Calculations on Bi2I2STe (Pm) with HSE06+D3 yield a mean interlayer distance of 6.977 Å.